DFT results

Calculations on intermetallic Mg16TiAl12 (I-43m, #217) with r²SCAN yield an E_hull of 49 meV/atom, an energy of cohesion of 2.62 eV per atom, a DOS at the Fermi level of 0.46 per eV per atom, a bare electronic specific heat coefficient γ of 31.3 mJ/(mol K²) and a density of 2.25 g cm⁻³. Calculations on intermetallic Sc2Ni4Zn3 (Cmce, #64) with r²SCAN yield an E_hull of 53 meV/atom, an energy of cohesion of 3.82 eV per atom, a DOS at the Fermi level of 0.52 per eV per atom, a bare electronic specific heat coefficient γ of 10.98 mJ/(mol K²) and a density of 6.87 g cm⁻³. With r²SCAN, we obtain for Mg4Pt5Sb4 (magnesium platinum antimonide) (R3m, #160) an E_hull of 73 meV/atom, an energy of cohesion of 4.19 eV per atom, a DOS at the Fermi level of 0.37 per eV per atom, a bare electronic specific heat coefficient γ of 11.4 mJ/(mol K²), a density of 10.06 g cm⁻³ and a formation enthalpy with spin-orbit coupling of -0.659 eV per atom. With r²SCAN, we obtain for intermetallic BaZn2Sn2 (I4/mmm, #139) an E_hull of 19 meV/atom, an energy of cohesion of 2.75 eV per atom, a DOS at the Fermi level of 0.23 per eV per atom, a bare electronic specific heat coefficient γ of 2.70 mJ/(mol K²), a density of 6.46 g cm⁻³ and a formation enthalpy with spin-orbit coupling of -0.450 eV per atom. When BaZn2Sn2 (CaBe2Ge2 type, P4/nmm) is measured, the density is 6.63 g/cm³ (measured density). Calculations on intermetallic Cr2NiRh6 (C2/m, #12) with r²SCAN yield an E_hull of 64 meV/atom, an energy of cohesion of 4.99 eV per atom, a DOS at the Fermi level of 0.93 per eV per atom, a bare electronic specific heat coefficient γ of 19.62 mJ/(mol K²) and a density of 10.78 g cm⁻³. With r²SCAN, we obtain for intermetallic Ba2RhAu (P2_1/m, #11) an E_hull of 25 meV/atom, an energy of cohesion of 3.72 eV per atom, a DOS at the Fermi level of 0.15 per eV per atom, a bare electronic specific heat coefficient γ of 1.44 mJ/(mol K²), a density of 7.77 g cm⁻³ and a formation enthalpy with spin-orbit coupling of -0.479 eV per atom. With r²SCAN, we obtain for WCo8 (I4/mmm) an E_hull of 148 meV/atom, an energy of cohesion of 4.94 eV per atom, a DOS at the Fermi level of 0.99 per eV per atom, a bare electronic specific heat coefficient γ of 21.06 mJ/(mol K²), a density of 10.71 g cm⁻³ and a formation enthalpy with spin-orbit coupling of 0.150 eV per atom. Calculations on intermetallic WRh3Zn2 (P4/mmm, #123) with r²SCAN yield an E_hull of 37 meV/atom, an energy of cohesion of 4.90 eV per atom, a DOS at the Fermi level of 0.55 per eV per atom, a bare electronic specific heat coefficient γ of 7.74 mJ/(mol K²), a density of 12.55 g cm⁻³ and a formation enthalpy with spin-orbit coupling of -0.358 eV per atom. With r²SCAN, we obtain for Cu3Si2 (copper silicide) (R-3m, #166) an E_hull of 184 meV/atom, an energy of cohesion of 4.08 eV per atom, a DOS at the Fermi level of 0.26 per eV per atom, a bare electronic specific heat coefficient γ of 3.10 mJ/(mol K²) and a density of 6.72 g cm⁻³. With r²SCAN, we obtain for ScMg3Cu4 (P4/mmm) an E_hull of 65 meV/atom, an energy of cohesion of 3.20 eV per atom, a DOS at the Fermi level of 0.44 per eV per atom, a bare electronic specific heat coefficient γ of 8.24 mJ/(mol K²) and a density of 4.92 g cm⁻³. With r²SCAN, we obtain for MgRuSi (magnesium ruthenium silicide) (P4/nmm, #129) an E_hull of 11 meV/atom, an energy of cohesion of 4.73 eV per atom, a DOS at the Fermi level of 0.39 per eV per atom, a bare electronic specific heat coefficient γ of 2.76 mJ/(mol K²) and a density of 5.10 g cm⁻³. With r²SCAN, we obtain for intermetallic ZrCu2Ag (Fm-3m, #225) an E_hull of 83 meV/atom, an energy of cohesion of 4.15 eV per atom, a DOS at the Fermi level of 0.67 per eV per atom, a bare electronic specific heat coefficient γ of 6.32 mJ/(mol K²) and a density of 8.77 g cm⁻³.